Computed values

crystal	symmetry	system	theory	total DOS mass m$_d$* at T = 300 K [m_e]	effective DOS at 300 K [×10¹⁹ per cm³]	modelled thermopower at 300 K for a carrier density of 1 × 10¹⁸ cm⁻³ [uV/K]	modeled (S²σ)_max at 300 K [μW/(cm K²)]	high-frequency dielectric constant	static dielectric constant ε$_0$
ordered GaAs$_{0.25}$P$_{0.75}$	P-43m, no. 215	negative charge carriers (e⁻)	PBEsol on HSE06 bands	0.32	0.46	-290	9.0	9.70	11.8